Simulation summary

Task: estimate the DFT-r2SCAN result for monoclinic Ag2HgSnSe3Te [Cm, #8].
Answer: unit-cell volume (Z = 2) 472.5 Å³ and volume per atom 29.53 Å³

Task: estimate the DFT-PBE result for orthorhombic BaAg2ZrTe4 [Cmm2, #35].
Answer: unit-cell volume 569.3 Å³ and number of formula units Z 2

Q: What does DFT-PBE give for trigonal Ga2AlN3 [P3m1, #156]?
A: The unit-cell volume is 68.28 Å³ and the number of formula units Z is 1.

Task: estimate the r2SCAN+SOC result for tetragonal BaMgAl [I4/mmm, #139].
Answer: unit-cell volume (Z = 4) 384.3 Å³